{"compound": "C9H12N4O", "space_group": "P-1", "method": "r²SCAN+rVV10 shifted to the HSE06 gap", "n_∞": 1.73, "ion-clamped dielectric constant": 2.98, "index of refraction n for 589 nm light": 1.76, "long-wavelength refractive-index anisotropy": 0.317, "birefringence value (Δn) at λ = 589 nm": 0.354, "Abbe number": 29}
{"compound": "M-LiTa3O8", "system": "N-on-O substitution, site 8f at 0.12 0.32 0.08", "method": "r²SCAN with HSE06 band edges", "E_ZPL (electron capture, initial charge 0) [eV]": 2.87, "relaxation energy for electron capture in charge state 0 [eV]": 1.33, "average phonon energy ⟨ħω⟩ for electron trapping at a defect of charge 0 [meV]": 58, "Huang–Rhys factor S (lower bound, electron capture, q = 0)": 23.0, "classical NMP barrier (e⁻ capture, initial charge state 0) [eV]": 0.44, "luminescence peak if a centre of charge 0 captures an electron radiatively [eV]": 1.54}